Calculated properties

Calculations on Zr$_{2}$HfSi$_{2}$ (P4/mbm) with r2SCAN+rVV10 yield a volumetric mass density of 7.55 g/cm3, a ΔE vs. competing phases of -9 meV per atom, an E$_{coh}$ of 6.59 eV/atom and a density of states at the Fermi level of 0.73 per eV per atom.
With r2SCAN+rVV10, we obtain for melt-quenched amorphous Ge$_{43}$S$_{36}$Si$_{21}$ (remark: a learned potential made the glass) a specific mass of 3.41 g/cm3.
Calculations on NbTi$_{15}$Cu$_{8}$O$_{40}$ (P1) with DFT-HSE06 yield a volumetric mass density of 4.76 g/cm3 and a ΔE vs. competing phases of 68 meV per atom.
With DFT-r2SCAN, we obtain for BaP$_{3}$ (C2/m) a volumetric mass density of 3.82 g/cm3, a ΔE vs. competing phases of -33 meV per atom and an E$_{coh}$ of 3.89 eV/atom.
Calculations on ordered AlAs$_{0.5}$P$_{0.5}$ (C222) with DFT-r2SCAN yield a volumetric mass density of 3.062 g/cm3, an average nearest-neighbor distance ⟨d$_{NN}$⟩ of 2.397 Å, a cell length a of 5.578 Å, a cell parameter along the b axis of 16.72 Å, a lattice constant c of 5.577 Å and an average nearest-neighbor distance at the 4-coordinate P site of 2.382 Å.
Calculations on Ca$_{7}$AuO$_{16}$ (P1) with DFT-PBEsol yield a volumetric mass density of 4.08 g/cm3, a ΔE vs. competing phases of 126 meV per atom and a density of states at the Fermi level of 0.05 per eV per atom.
Calculations on amorphous Sb32As28S40 with r2SCAN+rVV10 (remark: a learned potential made the glass) yield a gravimetric density of 4.384 g/cm3, a Young's modulus E of 21.749 GPa, a mean coordination number (MCN) of 2.647, a mean bond length of 2.518 Å and an energy of formation of -0.070 eV/atom.
With DFT-r2SCAN, we obtain for CuPbAsO$_{4}$ (P$\bar{1}$) a volumetric mass density of 6.34 g/cm3, a ΔE vs. competing phases of 5 meV per atom and an E$_{coh}$ of 4.22 eV/atom.
With DFT-r2SCAN, we obtain for AgCa$_{2}$O$_{3}$ (Aem2) a volumetric mass density of 4.82 g/cm3, a ΔE vs. competing phases of 18 meV per atom and an E$_{coh}$ of 4.81 eV/atom.
With DFT-r2SCAN, we obtain for beta-Zn$_{2}$BaP$_{2}$ a volumetric mass density of 5.15 g/cm3, a ΔE vs. competing phases of 25 meV per atom and an E$_{coh}$ of 3.17 eV/atom.
Calculations on MnAg$_{2}$SO$_{6}$ (R3) with DFT-r2SCAN yield a volumetric mass density of 5.919 g/cm3, an average nearest-neighbor distance ⟨d$_{NN}$⟩ of 1.834 Å, a cell length a of 4.800 Å, a lattice constant c of 16.82 Å and an average nearest-neighbor distance at the 6-coordinate S site of 1.680 Å.
With DFT-r2SCAN, we obtain for a-B$_{26}$Fe$_{62}$Si$_{12}$ (remark: a learned potential made the glass) a specific mass of 6.72 g/cm3.